1. orthorhombic Cs2VAs2 in Ibam: r2SCAN+rVV10 separation of the two highest valence bands in the VBM spin channel 0.10 eV
2. SrIn2O4 in Pnma, neutral O vacancy, site 4c at 0.48 0.25 0.28, O-rich: r2SCAN unrelaxed E_form 4.82 eV, total magnetic moment change ΔM 0.0 μB